DFT results

With r2SCAN+rVV10, we obtain for KNaMnSe3 (P-1) a mean Bader atomic volume of potassium of 22.1 Å3, a mean Bader atomic volume of sodium of 9.6 Å3, a mean Bader atomic volume of manganese of 12.1 Å3 and a mean Bader atomic volume of selenium of 36.7 Å3.

With r2SCAN+rVV10, we obtain for monoclinic Ag4Br3Cl2 (C2/c, #15) a mean Bader atomic volume of silver of 18.6 Å3, a mean Bader atomic volume of bromine of 28.7 Å3 and a mean Bader atomic volume of chlorine of 26.8 Å3.